| formula | symmetry | theory | result | observed |
|---|---|---|---|---|
| hexagonal GaNd$_{3}$C$_{3}$ | P6$_{3}$/m | r²SCAN+D4 | modulus of rigidity (G) 61 GPa; Young's modulus 153 GPa | - |
| monoclinic Zn$_{2}$GeF$_{8}$ | C2/m | DFT (r2SCAN) | modulus of rigidity (G) 28.8 GPa; Young's modulus 77.2 GPa; Poisson ratio 0.34; calculated density 4.72 g/cc; bulk modulus (K) 79.4 GPa; universal anisotropy 2.4 | - |
| ZrF4 | P42/m | DFT (r2SCAN) | modulus of rigidity (G) 58.4 GPa; Young's modulus 148 GPa; Poisson ratio 0.27; calculated density 4.58 g/cc; bulk modulus (K) 106 GPa; universal anisotropy 3.3 | ZrF4 (C2/c): density 4.66 g/cm³ (X-ray) |
| monoclinic BiY$_{6}$Sb$_{3}$Te$_{2}$ | C2/m | r²SCAN+rVV10 | modulus of rigidity (G) 39.9 GPa; Young's modulus 99.6 GPa; Poisson ratio 0.25; calculated density 6.36 g/cc; bulk modulus (K) 65.5 GPa; universal anisotropy 1.3 | - |
| orthorhombic PtTe | Cmcm | DFT (r2SCAN) | modulus of rigidity (G) 33.5 GPa; Young's modulus 89.9 GPa; Poisson ratio 0.34; calculated density 12 g/cc; bulk modulus (K) 92.1 GPa; universal anisotropy 2.9 | - |
| tetragonal ordered ScZrSb$_{0.5}$As$_{0.5}$ | I4mm | DFT (r2SCAN) | modulus of rigidity (G) 46.4 GPa; Young's modulus 119 GPa; Poisson ratio 0.29; calculated density 6.05 g/cc; bulk modulus (K) 92.0 GPa; universal anisotropy 0.84 | - |
| hexagonal PrCsS$_{2}$ | P6$_{3}$/mmc | r²SCAN+rVV10 | modulus of rigidity (G) 24.4 GPa; Young's modulus 61.6 GPa; Poisson ratio 0.26; calculated density 4.48 g/cc; bulk modulus (K) 43.0 GPa; universal anisotropy 0.01 | - |
| monoclinic sodium orthothioborate | C2/c | r²SCAN+rVV10 | modulus of rigidity (G) 17 GPa; Young's modulus 42 GPa | - |
| orthorhombic BiGaAu$_{2}$ | Pmmn | DFT (r2SCAN) | modulus of rigidity (G) 16.4 GPa; Young's modulus 46.4 GPa; Poisson ratio 0.41; calculated density 12.6 g/cc; bulk modulus (K) 85.5 GPa | - |
| trigonal InNa$_{3}$Cl$_{6}$ | P$\bar{3}$1c | r²SCAN+rVV10 | modulus of rigidity (G) 9.0 GPa; Young's modulus 24.0 GPa; Poisson ratio 0.33; calculated density 2.65 g/cc; bulk modulus (K) 23.0 GPa; universal anisotropy 0.16 | - |
| orthorhombic SnPd$_{3}$Y$_{4}$ | Pmm2 | DFT (r2SCAN) | modulus of rigidity (G) 22.1 GPa; Young's modulus 60.7 GPa; Poisson ratio 0.38; calculated density 6.94 g/cc; bulk modulus (K) 79.9 GPa; universal anisotropy 2.0 | - |
| orthorhombic Ti$_{3}$GeO$_{8}$ | C222 | r²SCAN+rVV10 | modulus of rigidity (G) 69 GPa; Young's modulus 185 GPa | - |